Computed values

BaSrCu2Se2F2 (P4mm, no. 99) / r2SCAN / one-dimensional r.m.s. amplitude of vibration of barium atoms at 0 K 0.038 angstrom / one-dimensional r.m.s. amplitude of vibration of strontium atoms at 0 K 0.042 angstrom / one-dimensional r.m.s. amplitude of vibration of copper atoms at 0 K 0.063 angstrom / one-dimensional r.m.s. amplitude of vibration of selenium atoms at 0 K 0.045 angstrom / one-dimensional r.m.s. amplitude of vibration of fluorine atoms at 0 K 0.063 angstrom
half-Heusler ThRhSb / r2SCAN+rVV10 / one-dimensional r.m.s. amplitude of vibration of thorium atoms at 0 K 0.028 angstrom / one-dimensional r.m.s. amplitude of vibration of rhodium atoms at 0 K 0.041 angstrom / one-dimensional r.m.s. amplitude of vibration of antimony atoms at 0 K 0.034 angstrom
Ti2GeSi3 (C2221) / r2SCAN / one-dimensional r.m.s. amplitude of vibration of titanium atoms at 0 K 0.038 angstrom / one-dimensional r.m.s. amplitude of vibration of germanium atoms at 0 K 0.039 angstrom / one-dimensional r.m.s. amplitude of vibration of silicon atoms at 0 K 0.049 angstrom
LaIr2 (Fd-3m) / r2SCAN / one-dimensional r.m.s. amplitude of vibration of lanthanum atoms at 0 K 0.036 angstrom / one-dimensional r.m.s. amplitude of vibration of iridium atoms at 0 K 0.031 angstrom
HfCoAs (Pnma, no. 62) / r2SCAN / one-dimensional r.m.s. amplitude of vibration of hafnium atoms at 0 K 0.029 angstrom / one-dimensional r.m.s. amplitude of vibration of cobalt atoms at 0 K 0.040 angstrom / one-dimensional r.m.s. amplitude of vibration of arsenic atoms at 0 K 0.035 angstrom
Nb3Al2C (P4_132, no. 213) / r2SCAN / one-dimensional r.m.s. amplitude of vibration of niobium atoms at 0 K 0.032 angstrom / one-dimensional r.m.s. amplitude of vibration of aluminum atoms at 0 K 0.048 angstrom / one-dimensional r.m.s. amplitude of vibration of carbon atoms at 0 K 0.052 angstrom
FeAl (P4/mmm) / r2SCAN / one-dimensional r.m.s. amplitude of vibration of iron atoms at 0 K 0.044 angstrom / one-dimensional r.m.s. amplitude of vibration of aluminum atoms at 0 K 0.050 angstrom
4H-SnSe2 / r2SCAN+rVV10 / one-dimensional r.m.s. amplitude of vibration of tin atoms at 0 K 0.039 angstrom / one-dimensional r.m.s. amplitude of vibration of selenium atoms at 0 K 0.043 angstrom
Ca2ScVO6 (P2_1/c, no. 14) / r2SCAN / one-dimensional r.m.s. amplitude of vibration of calcium atoms at 0 K 0.050 angstrom / one-dimensional r.m.s. amplitude of vibration of scandium atoms at 0 K 0.041 angstrom / one-dimensional r.m.s. amplitude of vibration of vanadium atoms at 0 K 0.040 angstrom / one-dimensional r.m.s. amplitude of vibration of oxygen atoms at 0 K 0.057 angstrom
Sr3PbF8 (I4/mmm) / r2SCAN / one-dimensional r.m.s. amplitude of vibration of strontium atoms at 0 K 0.040 angstrom / one-dimensional r.m.s. amplitude of vibration of lead atoms at 0 K 0.034 angstrom / one-dimensional r.m.s. amplitude of vibration of fluorine atoms at 0 K 0.065 angstrom
Ga2(SeO4)3 (R-3, no. 148) / r2SCAN / one-dimensional r.m.s. amplitude of vibration of gallium atoms at 0 K 0.039 angstrom / one-dimensional r.m.s. amplitude of vibration of selenium atoms at 0 K 0.035 angstrom / one-dimensional r.m.s. amplitude of vibration of oxygen atoms at 0 K 0.063 angstrom
Y(SeO4)F (C2/m, no. 12) / r2SCAN / one-dimensional r.m.s. amplitude of vibration of yttrium atoms at 0 K 0.037 angstrom / one-dimensional r.m.s. amplitude of vibration of selenium atoms at 0 K 0.035 angstrom / one-dimensional r.m.s. amplitude of vibration of oxygen atoms at 0 K 0.065 angstrom / one-dimensional r.m.s. amplitude of vibration of fluorine atoms at 0 K 0.068 angstrom
Ca2HfZrN4 (P2/m, no. 10) / r2SCAN / one-dimensional r.m.s. amplitude of vibration of calcium atoms at 0 K 0.043 angstrom / one-dimensional r.m.s. amplitude of vibration of hafnium atoms at 0 K 0.028 angstrom / one-dimensional r.m.s. amplitude of vibration of zirconium atoms at 0 K 0.033 angstrom / one-dimensional r.m.s. amplitude of vibration of nitrogen atoms at 0 K 0.053 angstrom
Li4Ta3NbO12 (R3, no. 146) / r2SCAN / one-dimensional r.m.s. amplitude of vibration of lithium atoms at 0 K 0.089 angstrom / one-dimensional r.m.s. amplitude of vibration of tantalum atoms at 0 K 0.027 angstrom / one-dimensional r.m.s. amplitude of vibration of niobium atoms at 0 K 0.032 angstrom / one-dimensional r.m.s. amplitude of vibration of oxygen atoms at 0 K 0.055 angstrom
CaZn2P2 (P-3m1, no. 164) / r2SCAN / one-dimensional r.m.s. amplitude of vibration of calcium atoms at 0 K 0.051 angstrom / one-dimensional r.m.s. amplitude of vibration of zinc atoms at 0 K 0.047 angstrom / one-dimensional r.m.s. amplitude of vibration of phosphorus atoms at 0 K 0.048 angstrom
Mg14NiMnO16 (P4/mmm, no. 123) / r2SCAN+U / one-dimensional r.m.s. amplitude of vibration of magnesium atoms at 0 K 0.047 angstrom / one-dimensional r.m.s. amplitude of vibration of nickel atoms at 0 K 0.037 angstrom / one-dimensional r.m.s. amplitude of vibration of manganese atoms at 0 K 0.039 angstrom / one-dimensional r.m.s. amplitude of vibration of oxygen atoms at 0 K 0.051 angstrom
BaSr5O6 (C2/m, no. 12) / r2SCAN / one-dimensional r.m.s. amplitude of vibration of barium atoms at 0 K 0.036 angstrom / one-dimensional r.m.s. amplitude of vibration of strontium atoms at 0 K 0.040 angstrom / one-dimensional r.m.s. amplitude of vibration of oxygen atoms at 0 K 0.063 angstrom
CuFeO(PO4) (Pnma, no. 62) / r2SCAN+U / one-dimensional r.m.s. amplitude of vibration of copper atoms at 0 K 0.041 angstrom / one-dimensional r.m.s. amplitude of vibration of iron atoms at 0 K 0.039 angstrom / one-dimensional r.m.s. amplitude of vibration of phosphorus atoms at 0 K 0.038 angstrom / one-dimensional r.m.s. amplitude of vibration of oxygen atoms at 0 K 0.057 angstrom
CaBiO2Cl (P2_1/m, no. 11) / r2SCAN / one-dimensional r.m.s. amplitude of vibration of calcium atoms at 0 K 0.049 angstrom / one-dimensional r.m.s. amplitude of vibration of bismuth atoms at 0 K 0.033 angstrom / one-dimensional r.m.s. amplitude of vibration of oxygen atoms at 0 K 0.059 angstrom / one-dimensional r.m.s. amplitude of vibration of chlorine atoms at 0 K 0.064 angstrom
CrTiAsO6 (P-31c) / r2SCAN+U / one-dimensional r.m.s. amplitude of vibration of chromium atoms at 0 K 0.036 angstrom / one-dimensional r.m.s. amplitude of vibration of titanium atoms at 0 K 0.039 angstrom / one-dimensional r.m.s. amplitude of vibration of arsenic atoms at 0 K 0.032 angstrom / one-dimensional r.m.s. amplitude of vibration of oxygen atoms at 0 K 0.050 angstrom
TaW3 (P2/m, no. 10) / r2SCAN / one-dimensional r.m.s. amplitude of vibration of tantalum atoms at 0 K 0.025 angstrom / one-dimensional r.m.s. amplitude of vibration of tungsten atoms at 0 K 0.025 angstrom
Sb10Se3 (R-3m, no. 166) / r2SCAN+rVV10 / one-dimensional r.m.s. amplitude of vibration of antimony atoms at 0 K 0.043 angstrom / one-dimensional r.m.s. amplitude of vibration of selenium atoms at 0 K 0.048 angstrom
YCuSe2 (P3m1, no. 156) / r2SCAN / one-dimensional r.m.s. amplitude of vibration of yttrium atoms at 0 K 0.041 angstrom / one-dimensional r.m.s. amplitude of vibration of copper atoms at 0 K 0.053 angstrom / one-dimensional r.m.s. amplitude of vibration of selenium atoms at 0 K 0.042 angstrom
Ta3Sb (Pm-3n, no. 223) / r2SCAN / one-dimensional r.m.s. amplitude of vibration of tantalum atoms at 0 K 0.028 angstrom / one-dimensional r.m.s. amplitude of vibration of antimony atoms at 0 K 0.031 angstrom